Computed values

## CsBaBi (P-62m)
DFT (r2SCAN) results
volume of the conventional unit cell (Z = 3): 450.2 Å³
volume per atom: 50.02 Å³

## TiW (P4$_2$/mmc)
EAM (force field) results
volume of the conventional unit cell (8 atoms): 134.9 Å³

## K2TaNbS6 (Fm-3m)
DFT (PBE) results
volume of the conventional unit cell: 922.9 Å³
number of atoms in the cell: 40

## BaBiS$_2$Br (I4mm)
SevenNet-l3i5 (machine-learned potential) results
remark: doubtful: it relaxed to a cell whose proportions differ from the given one's by over 8%
volume of the conventional unit cell (Z = 2): 387.8 Å³

## ZrZn (Pm-3m)
r2SCAN+rVV10 results
volume of the conventional unit cell: 36.32 Å³
number of formula units Z: 1

## chalcopyrite copper gallium telluride
r2SCAN+rVV10 results
volume of the conventional unit cell: 431.4 Å³
number of atoms in the cell: 16
volume per atom: 26.96 Å³

## CSi$_4$ (C2/m)
DFT (LDA) results
volume of the conventional unit cell (20 atoms): 303.2 Å³
volume per atom: 15.16 Å³

## Lu$_6$BeI$_{12}$ (R-3)
DFT (r2SCAN) results
volume of the conventional unit cell (hexagonal axes, 57 atoms): 2122 Å³

## wurtzite-stannite Cu$_2$MnSiS$_4$
DFT (PBE) results
volume of the conventional unit cell (16 atoms): 299.0 Å³
volume per atom: 18.69 Å³

## AgSn (Pm-3m)
vdW-DF-C09 results
volume of the conventional unit cell: 43.24 Å³
number of atoms in the cell: 2

## Ni$_2$ZrTe$_2$ (I-42d)
DFT (r2SCAN) results
volume of the conventional unit cell: 426.8 Å³
number of formula units Z: 4

## Sc2GeI2 (R-3m)
r2SCAN+rVV10 results
volume of the conventional unit cell (hexagonal axes): 423.3 Å³
number of atoms in the cell: 15